According to r2SCAN meta-GGA, Pt8In2P (space group P4/mmm, No. 123) has an energy above the convex hull of 0.0 meV per atom, a cohesion energy of 5.36 eV/atom, a DOS(E_F) of 0.45 per eV per atom, a bare electronic specific heat coefficient γ of 11.7 mJ/(mol K²), a ρ of 17.28 g cm⁻³ and a SOC-corrected formation energy of -0.445 eV/atom. According to r²SCAN+rVV10, Ge25As14Se61 glass (remark: a learned potential made the glass) has a vibrational entropy (300 K) of 4.80 k_B per atom and a zero-point energy of 28.1 meV per atom. At the r2SCAN meta-GGA level, ZrTiAu2Ge4 (space group P4mm, No. 99) shows an energy above the convex hull of 113 meV per atom, a cohesion energy of 4.42 eV/atom, a DOS(E_F) of 0.40 per eV per atom, a bare electronic specific heat coefficient γ of 7.60 mJ/(mol K²), a ρ of 9.81 g cm⁻³ and a SOC-corrected formation energy of -0.332 eV/atom. According to r2SCAN meta-GGA, Sc3ZrGa12 (space group P4/mmm, No. 123) has an energy above the convex hull of 6 meV per atom, a cohesion energy of 3.75 eV/atom, a DOS(E_F) of 0.37 per eV per atom, a bare electronic specific heat coefficient γ of 14.1 mJ/(mol K²) and a ρ of 6.51 g cm⁻³.